Computed values

We ran r2SCAN + SOC on PdZnTeO6 in P-31c, no. 163 and found that its Seebeck coefficient α at 900 K without doping is -271 μV K⁻¹. We ran PBEsol on GaLiF4 in Cmmm, no. 65 and found that its ε(0) is 7. When SnCo3B in Pm-3m, no. 221 is calculated with r2SCAN+DMFT at 600 K with a fixed double counting, paramagnetic, the band gap of the paramagnetic state from DMFT is 0.0 eV. We ran r2SCAN shifted to the HSE06 gap on AgBa3F7 in Cmcm, no. 63 and found that its optical absorption edge at 1 μm⁻¹ (direct transitions only) is 5.71 eV, its computed E_onset − Eg is 0.95 eV, its optical absorption edge at 10 μm⁻¹ (direct transitions only) is 7.63 eV, its coefficient of direct absorption for 589 nm light is 0.00 per μm and its ideal solar cell efficiency for a 0.5 μm thick absorber with direct absorption only is 0.0 %. When AlTh2H4 in I4/mcm, no. 140 is calculated with r2SCAN, the average Th Bader charge is 1.77 e, the average Al Bader charge is -0.94 e and the average H Bader charge is -0.65 e. When CrTaO4 (chromium(III) tantalate) in I41md, no. 109 is calculated with r2SCAN+U, the atomic volume is 11 Å^3/atom. We ran PBEsol+D3(BJ) on InSn in P-6m2 and found that its atomic volume is 25 Å^3/atom. We ran r2SCAN with HSE06's shift on amorphous Si31Al25Y24B20 oxide (remark: a learned potential made the glass) and found that its computed Tauc gap energy ET is 6.36 eV and its n (λ = 633 nm) is 1.657.